Calculated properties

| crystal | symmetry | case | functional | reaction energy for formation from competing phases with the BEEF-vdW functional [meV/atom] |
|---|---|---|---|---|
| TiVSi4 | F222 | compare: mixture | BEEF-vdW against the same mixture | 17 |